Computed values

[DFT (r2SCAN)] Sc4FeBi (space group C2/c): shear modulus G = 19.7 GPa, E = 53.0 GPa, Poisson ratio (ν) = 0.35, crystal density = 5.41 g/cc, bulk modulus −V(∂P/∂V) = 58.3 GPa, universal elastic anisotropy index = 7.6
[r²SCAN+rVV10] SnTeS4 (space group P-3m1): shear modulus G = 20 GPa, E = 51 GPa
[DFT (r2SCAN)] BaZn (space group Pm-3m): shear modulus G = 16 GPa, E = 38 GPa
[DFT (r2SCAN)] AgAsOSe (space group P21): shear modulus G = 8.8 GPa, E = 23.4 GPa, Poisson ratio (ν) = 0.33, crystal density = 5.46 g/cc, bulk modulus −V(∂P/∂V) = 20.1 GPa, universal elastic anisotropy index = 1.7
[DFT (r2SCAN)] Ca2InN (space group Cmcm): shear modulus G = 33 GPa, E = 81 GPa
[DFT (r2SCAN)] K2CuH2F8 (space group P21/c): shear modulus G = 11.5 GPa, E = 28.7 GPa, Poisson ratio (ν) = 0.25, crystal density = 2.84 g/cc, bulk modulus −V(∂P/∂V) = 18.1 GPa, universal elastic anisotropy index = 0.83
[r²SCAN+rVV10] Nb3Ir4In2Sb3 (space group P-43m): shear modulus G = 67 GPa, E = 180 GPa
[r²SCAN+U] CoFeGe2O6 (space group C2/c): shear modulus G = 57.2 GPa, E = 150 GPa, Poisson ratio (ν) = 0.31, crystal density = 5.26 g/cc, bulk modulus −V(∂P/∂V) = 130 GPa, universal elastic anisotropy index = 0.45
[DFT (r2SCAN)] Ta2NbMo (space group P4/mmm): shear modulus G = 43.7 GPa, E = 123 GPa, Poisson ratio (ν) = 0.40, crystal density = 13.2 g/cc, bulk modulus −V(∂P/∂V) = 212 GPa, universal elastic anisotropy index = 0.71
[DFT (r2SCAN)] Mg4In5Ga (space group P4/mmm): shear modulus G = 18.4 GPa, E = 49.1 GPa, Poisson ratio (ν) = 0.33, crystal density = 5.46 g/cc, bulk modulus −V(∂P/∂V) = 48.2 GPa, universal elastic anisotropy index = 0.26
[r²SCAN+rVV10] ammonium tetrafluoroaluminate (NH4AlF4) (space group P42/mbc): shear modulus G = 37.3 GPa, E = 92.9 GPa, Poisson ratio (ν) = 0.25, crystal density = 2.53 g/cc, bulk modulus −V(∂P/∂V) = 60.8 GPa, universal elastic anisotropy index = 1.1
[DFT (r2SCAN)] zinc metatitanate (ZnTiO3) (space group R-3c): shear modulus G = 103 GPa, E = 266 GPa, Poisson ratio (ν) = 0.30, crystal density = 5.23 g/cc, bulk modulus −V(∂P/∂V) = 215 GPa, universal elastic anisotropy index = 0.24; vs experiment: ZnTiO3 (R-3): density 5.16 g/cm³
[DFT (r2SCAN)] Sr2Pt3Si5 (space group Ibam): shear modulus G = 56.5 GPa, E = 146 GPa, Poisson ratio (ν) = 0.30, crystal density = 8.25 g/cc, bulk modulus −V(∂P/∂V) = 119 GPa
[r²SCAN+rVV10] TlLuGeS3 (space group P21/m): shear modulus G = 19.6 GPa, E = 49.6 GPa, Poisson ratio (ν) = 0.27, crystal density = 5.98 g/cc, bulk modulus −V(∂P/∂V) = 34.3 GPa, universal elastic anisotropy index = 1.1
[DFT (r2SCAN)] TiPtAu (space group P4/nmm): shear modulus G = 62.5 GPa, E = 169 GPa, Poisson ratio (ν) = 0.35, crystal density = 15 g/cc, bulk modulus −V(∂P/∂V) = 191 GPa, universal elastic anisotropy index = 2.4
[DFT (r2SCAN)] Sr2ZnO3 (space group C2/c): shear modulus G = 46 GPa, E = 118 GPa
[r²SCAN+U] Fe3B7O14 (space group Cc): shear modulus G = 99.3 GPa, E = 242 GPa, Poisson ratio (ν) = 0.22, crystal density = 3.54 g/cc, bulk modulus −V(∂P/∂V) = 141 GPa, universal elastic anisotropy index = 0.17
[DFT (r2SCAN)] HfCoRu2B (space group P4/mmm): shear modulus G = 134 GPa, E = 338 GPa, Poisson ratio (ν) = 0.26, crystal density = 11.5 g/cc, bulk modulus −V(∂P/∂V) = 232 GPa, universal elastic anisotropy index = 0.32
[r²SCAN+rVV10] K4HgP2 (space group R-3m): shear modulus G = 9.2 GPa, E = 23.7 GPa, Poisson ratio (ν) = 0.30, crystal density = 2.84 g/cc, bulk modulus −V(∂P/∂V) = 19.2 GPa, universal elastic anisotropy index = 1.2
[DFT (r2SCAN)] NaSr4B3N6 (space group Im-3m): shear modulus G = 44.0 GPa, E = 111 GPa, Poisson ratio (ν) = 0.27, crystal density = 3.80 g/cc, bulk modulus −V(∂P/∂V) = 79.1 GPa, universal elastic anisotropy index = 0.34; vs experiment: density 3.754 g/cm³ (cubic, calculated from X-ray cell)
[DFT (r2SCAN)] Re2Os7Pt (space group P-6m2): shear modulus G = 229 GPa, E = 578 GPa
[r²SCAN+rVV10] Cs2CaMgAs2 (space group P-4m2): shear modulus G = 14.8 GPa, E = 37.2 GPa, Poisson ratio (ν) = 0.26, crystal density = 4.01 g/cc, bulk modulus −V(∂P/∂V) = 25.1 GPa, universal elastic anisotropy index = 0.86
[r²SCAN+rVV10] CuTeSe4 (space group P2/c): shear modulus G = 15.2 GPa, E = 39.9 GPa, Poisson ratio (ν) = 0.31, crystal density = 5.54 g/cc, bulk modulus −V(∂P/∂V) = 34.4 GPa, universal elastic anisotropy index = 0.46
[DFT (r2SCAN)] Sc2Pd6B (space group R-3m): shear modulus G = 37.6 GPa, E = 105 GPa, Poisson ratio (ν) = 0.39, crystal density = 9.11 g/cc, bulk modulus −V(∂P/∂V) = 166 GPa, universal elastic anisotropy index = 1.8
[r²SCAN+rVV10] lithium tartrate (C4H4Li2O6) (space group C2221): shear modulus G = 13.8 GPa, E = 36.5 GPa, Poisson ratio (ν) = 0.32, crystal density = 1.81 g/cc, bulk modulus −V(∂P/∂V) = 29.6 GPa, universal elastic anisotropy index = 1.1
[DFT (r2SCAN)] Ba3AlHO4 (space group Pnma): shear modulus G = 36.9 GPa, E = 94.5 GPa, Poisson ratio (ν) = 0.28, crystal density = 5.39 g/cc, bulk modulus −V(∂P/∂V) = 71.1 GPa, universal elastic anisotropy index = 0.17
[DFT (r2SCAN)] CrMnFeAl (space group R3m): shear modulus G = 60.5 GPa, E = 152 GPa, Poisson ratio (ν) = 0.26, crystal density = 6.11 g/cc, bulk modulus −V(∂P/∂V) = 104 GPa, universal elastic anisotropy index = 6.1
[DFT (r2SCAN)] Ce2YPaO8 (space group I-4m2): shear modulus G = 84 GPa, E = 221 GPa
[DFT (r2SCAN)] La2Pt3CuSi4 (space group P-4m2): shear modulus G = 65 GPa, E = 169 GPa
[DFT (r2SCAN)] Zr2NbSi2 (space group P4/mbm): shear modulus G = 111 GPa, E = 270 GPa, Poisson ratio (ν) = 0.22, crystal density = 6.20 g/cc, bulk modulus −V(∂P/∂V) = 158 GPa, universal elastic anisotropy index = 0.16
[r²SCAN+rVV10] LiBaN (space group P4/nmm): shear modulus G = 14 GPa, E = 38 GPa
[DFT (r2SCAN)] zinc-blende MnSe (space group F-43m): shear modulus G = 15 GPa, E = 41 GPa